With HSE06+SOC, we obtain for chalcopyrite ZnSiSb₂ a undoped Seebeck coefficient with scattering by density of states (600 K) of 577 μV/K and a undoped Seebeck coefficient with scattering by density of states (900 K) of 388 μV/K.
With r2SCAN+SOC, we obtain for ScHCl [R3̄m] (remark: The undoped crystal's own electrons and holes change the coefficient by 10 μV/K or more up to 10²⁰ per cm³ at 300 K, up to 10²¹ at 600 K and up to 10²¹ at 900 K, and the second set's often at heavier doping and lower temperature too. Those values, of which some even have their sign reversed, hang on the overlap, and on giving electrons and holes the same relaxation time. r2SCAN can close a real gap. HSE06 gives these bands no gap) a undoped Seebeck coefficient with scattering by density of states (300 K) of 68 μV/K, a undoped Seebeck coefficient with scattering by density of states (600 K) of 84 μV/K and a undoped Seebeck coefficient with scattering by density of states (900 K) of 77 μV/K.
With HSE06+SOC, we obtain for Rb₄OBr₂ [I4/mmm] a undoped Seebeck coefficient with scattering by density of states (900 K) of -926 μV/K.
Calculations on Sc₂Rh₅GeB₂ [P4/mbm] with HSE06+SOC yield a undoped Seebeck coefficient with scattering by density of states (300 K) of -3 μV/K, a undoped Seebeck coefficient with scattering by density of states (600 K) of -10 μV/K and a undoped Seebeck coefficient with scattering by density of states (900 K) of -18 μV/K.
Calculations on Hg₂As₃Br [C2/c] with r2SCAN+SOC (remark: The undoped crystal's own electrons and holes change the coefficient by 10 μV/K or more up to 10¹⁸ per cm³ at 900 K, and the second set's often at heavier doping and lower temperature too. Those values hang on the gap, and on giving electrons and holes the same relaxation time. r2SCAN usually makes a gap too narrow. HSE06 gives these bands a gap of 1.45 eV) yield a undoped Seebeck coefficient with scattering by density of states (600 K) of -749 μV/K and a undoped Seebeck coefficient with scattering by density of states (900 K) of -535 μV/K.
With HSE06+SOC, we obtain for Ba2AlTe4 [P21/m] a undoped Seebeck coefficient with scattering by density of states (300 K) of 0 μV/K, a undoped Seebeck coefficient with scattering by density of states (600 K) of 1 μV/K and a undoped Seebeck coefficient with scattering by density of states (900 K) of -1 μV/K.
Calculations on HgCd₂Se₂S [Cmc2₁] with r2SCAN+SOC (remark: The undoped crystal's own electrons and holes change the coefficient by 10 μV/K or more up to 10¹⁸ per cm³ at 600 K and up to 10¹⁹ at 900 K, and the second set's often at heavier doping and lower temperature too. Those values, of which some even have their sign reversed, hang on the gap, and on giving electrons and holes the same relaxation time. r2SCAN usually makes a gap too narrow. HSE06 gives these bands a gap of 1.11 eV) yield a undoped Seebeck coefficient with scattering by density of states (600 K) of -511 μV/K and a undoped Seebeck coefficient with scattering by density of states (900 K) of -328 μV/K.
With r2SCAN+SOC, we obtain for orthorhombic Sb₂S₃ a undoped Seebeck coefficient with scattering by density of states (900 K) of -636 μV/K.
Calculations on Sc2SiS [R-3m] with HSE06+SOC yield a undoped Seebeck coefficient with scattering by density of states (300 K) of -10 μV/K, a undoped Seebeck coefficient with scattering by density of states (600 K) of -21 μV/K and a undoped Seebeck coefficient with scattering by density of states (900 K) of -30 μV/K.
Calculations on Ba3ScTe5 [P63/mcm] with r2SCAN+SOC (remark: The undoped crystal's own electrons and holes change the coefficient by 10 μV/K or more up to 10²⁰ per cm³ at 300 K, up to 10²¹ at 600 K and up to 10²¹ at 900 K, and the second set's often at heavier doping and lower temperature too. Those values, of which some even have their sign reversed, hang on the overlap, and on giving electrons and holes the same relaxation time. r2SCAN can close a real gap. HSE06 gives these bands no gap) yield a undoped Seebeck coefficient with scattering by density of states (300 K) of 85 μV/K, a undoped Seebeck coefficient with scattering by density of states (600 K) of 76 μV/K and a undoped Seebeck coefficient with scattering by density of states (900 K) of 67 μV/K.
Calculations on Zr₂InC MAX phase [P6₃/mmc] with r2SCAN+SOC (remark: The undoped crystal's own electrons and holes change the coefficient by 10 μV/K or more up to 10²¹ per cm³ at 300 K, up to 10²¹ at 600 K and up to 10²¹ at 900 K, and the second set's often at heavier doping and lower temperature too. Those values hang on the overlap, and on giving electrons and holes the same relaxation time. r2SCAN can close a real gap. HSE06 gives these bands no gap) yield a undoped Seebeck coefficient with scattering by density of states (300 K) of -2 μV/K and a undoped Seebeck coefficient with scattering by density of states (900 K) of -6 μV/K.
With r2SCAN+SOC, we obtain for BaHfOS₂ [P4/mmm] a undoped Seebeck coefficient with scattering by density of states (900 K) of -852 μV/K.
Calculations on SnP₂Se₃S₃ [R3] with r2SCAN+SOC (remark: The undoped crystal's own electrons and holes change the coefficient by 10 μV/K or more up to 10¹⁸ per cm³ at 900 K, and the second set's often at heavier doping and lower temperature too. Those values hang on the gap, and on giving electrons and holes the same relaxation time. r2SCAN usually makes a gap too narrow. HSE06 gives these bands a gap of 1.51 eV) yield a undoped Seebeck coefficient with scattering by density of states (600 K) of -811 μV/K and a undoped Seebeck coefficient with scattering by density of states (900 K) of -509 μV/K.
With r2SCAN+SOC, we obtain for Rb₂HgSnTe₄ [I4̄2m] (remark: The undoped crystal's own electrons and holes change the coefficient by 10 μV/K or more up to 10¹⁸ per cm³ at 600 K and up to 10¹⁹ at 900 K, and the second set's often at heavier doping and lower temperature too. Those values, of which some even have their sign reversed, hang on the gap, and on giving electrons and holes the same relaxation time. r2SCAN usually makes a gap too narrow. HSE06 gives these bands a gap of 1.00 eV) a undoped Seebeck coefficient with scattering by density of states (300 K) of -970 μV/K, a undoped Seebeck coefficient with scattering by density of states (600 K) of -535 μV/K and a undoped Seebeck coefficient with scattering by density of states (900 K) of -368 μV/K.
With r2SCAN+SOC, we obtain for Nb3B2 [P4/mbm] (remark: The undoped crystal's own electrons and holes change the coefficient by 10 μV/K or more up to 10²¹ per cm³ at 300 K, up to 10²¹ at 600 K and up to 10²¹ at 900 K, and the second set's often at heavier doping and lower temperature too. Those values hang on the overlap, and on giving electrons and holes the same relaxation time. r2SCAN can close a real gap) a undoped Seebeck coefficient with scattering by density of states (300 K) of -3 μV/K, a undoped Seebeck coefficient with scattering by density of states (600 K) of -2 μV/K and a undoped Seebeck coefficient with scattering by density of states (900 K) of 0 μV/K.
With r2SCAN+SOC, we obtain for Cu₃PO₄ [I4̄2m] (remark: The undoped crystal's own electrons and holes change the coefficient by 10 μV/K or more up to 10²¹ per cm³ at 300 K, up to 10²¹ at 600 K and up to 10²¹ at 900 K, and the second set's often at heavier doping and lower temperature too. Those values, of which some even have their sign reversed, hang on the overlap, and on giving electrons and holes the same relaxation time. r2SCAN can close a real gap. HSE06 gives these bands a gap of 1.26 eV) a undoped Seebeck coefficient with scattering by density of states (300 K) of -100 μV/K, a undoped Seebeck coefficient with scattering by density of states (600 K) of -70 μV/K and a undoped Seebeck coefficient with scattering by density of states (900 K) of -64 μV/K.
Calculations on BaCaMgBi2 [Cmc21] with HSE06+SOC yield a undoped Seebeck coefficient with scattering by density of states (300 K) of 174 μV/K, a undoped Seebeck coefficient with scattering by density of states (600 K) of 78 μV/K and a undoped Seebeck coefficient with scattering by density of states (900 K) of 40 μV/K.
With HSE06+SOC, we obtain for Cu₂ZnGeTe₄ [I4̄] a undoped Seebeck coefficient with scattering by density of states (300 K) of -260 μV/K, a undoped Seebeck coefficient with scattering by density of states (600 K) of -135 μV/K and a undoped Seebeck coefficient with scattering by density of states (900 K) of -78 μV/K.
Calculations on delafossite AgInO₂ [R3̄m] with r2SCAN+SOC (remark: The undoped crystal's own electrons and holes change the coefficient by 10 μV/K or more up to 10¹⁸ per cm³ at 600 K and up to 10¹⁹ at 900 K, and the second set's often at heavier doping and lower temperature too. Those values, of which some even have their sign reversed, hang on the gap, and on giving electrons and holes the same relaxation time. r2SCAN usually makes a gap too narrow. HSE06 gives these bands a gap of 1.61 eV) yield a undoped Seebeck coefficient with scattering by density of states (600 K) of -557 μV/K and a undoped Seebeck coefficient with scattering by density of states (900 K) of -367 μV/K.
Calculations on Hf2N2S [P-3m1] with r2SCAN+SOC yield a undoped Seebeck coefficient with scattering by density of states (600 K) of 248 μV/K and a undoped Seebeck coefficient with scattering by density of states (900 K) of 111 μV/K.
With r2SCAN+SOC, we obtain for chalcopyrite MgSnP₂ a undoped Seebeck coefficient with scattering by density of states (900 K) of -910 μV/K.
With HSE06+SOC, we obtain for SrCaMgSbP [Cmc2₁] a undoped Seebeck coefficient with scattering by density of states (900 K) of -607 μV/K.
With HSE06+SOC, we obtain for GaGeAsS [P3m1] a undoped Seebeck coefficient with scattering by density of states (900 K) of 194 μV/K.
Calculations on TaPtGa [F-43m] with HSE06+SOC yield a undoped Seebeck coefficient with scattering by density of states (900 K) of -598 μV/K.